{"formula": "Y₂CuAl", "sg": "#38", "xc": "r²SCAN", "unit cell volume (Z = 2) [Å³]": 186.9}
{"formula": "La₅Si₃", "sg": "#193", "xc": "LDA", "unit cell volume [Å³]": 442.4, "number of atoms in the cell": 16}